First-principles data

Task: estimate the r2SCAN shifted to the HSE06 gap result for MgS (space group R3m).
Answer: direct absorption onset at α = 1 μm⁻¹ 4.58 eV, calculated absorption onset relative to the band gap 0.06 eV, direct absorption onset at α = 10 μm⁻¹ 5.54 eV, optical absorption coefficient for vertical transitions at a wavelength of 589 nm 0.00 per μm and photovoltaic efficiency limit of a 0.5 μm film from direct optical transitions 0.0 %

Q: What does r2SCAN+rVV10 with HSE06 band edges give for the rhombohedral Al₂O₃ (0001)/trigonal MgO₂H₂ (0001) interface?
A: The valence band step from MgO₂H₂ to Al₂O₃ is 1.82 eV and the conduction band step from MgO₂H₂ to Al₂O₃ is 3.47 eV.

Q: What does r2SCAN+rVV10 give for hexagonal Ti₂AlC (0001) deposited on rhombohedral Sb (0001)?
A: The interface separation energy is 2.41 J/m², the closest atomic contact across the interface is 2.69 Å and the ΔΦ (Ti₂AlC relative to Sb) is 0.30 eV.

Task: estimate the r2SCAN with HSE06 band edges result for the point defect V_Ba in tetragonal Ba₃Hf₂O₇ (space group I4/mmm) (4e Wyckoff site, (x, y, z) = (0, 0, 0.19)).
Answer: number of singly occupied orbitals in the -1 charge state 1 and number of singly occupied orbitals in the -2 charge state 0.00

Q: What does DFT-r2SCAN give for the (010) surface of Ba3Lu2O6 (space group Cmce)?
A: The surface ionization potential (IP) is 4.05 eV.

Task: estimate the DFT-r2SCAN result for YSc2HfRh4 (space group R-3m).
Answer: plasma energy 4.75 eV, √⟨v_F²⟩ 4.98 ×10⁵ m/s, bulk resistivity × electron mean free path 11.8 ×10⁻¹⁶ Ω m², minimum plasma energy ħω_p 4.63 eV, Drude plasma energy (maximum over directions) 4.82 eV and product of bulk resistivity and mean free path (ρ0λ) along the optimal axis 11.5 ×10⁻¹⁶ Ω m²

Task: estimate the DFT-r2SCAN result for the F_O-V_N complex in sinoite (disilicon dinitride oxide) (remark: F_O–v_N can rearrange into a lower defect; at or just beyond a band edge in HSE06).
Answer: charge-state transition level (3-/2-) referenced to the VBM 6.05 eV

Q: What does DFT-r2SCAN give for monoclinic Sc₄OsCl₄ (space group C2/c) (300 K)?
A: The a-axis phonon thermal conductivity κph is 1.8 W/m·K, the LTC along the b-axis is 1.8 W/m·K and the lattice thermal conductivity κl in the c direction is 4.7 W/m·K.